crystal  symmetry  case  method  calculated E$_{g}$ [eV]
AlAg$_{4}$Au  Cmmm  (010)-oriented surface, 18.8 Å film  HSE06  0.00